First-principles data

Compound & Space group & Theory & Average volume per atom [A^3/atom] \\
\hline
Hg2LiRbCl6 & R-3 & r2SCAN+rVV10 & 29 \\
AlMnNa2S4 & I-4 & r2SCAN & 22 \\
Y5LuS6 & C2/m & r2SCAN & 21 \\